PBEsol predicts that tetragonal digallium pentatelluride (Ga$_{2}$Te$_{5}$) in I4/m has a unit-cell volume of 421.9 Å³ and a number of atoms in the cell of 14.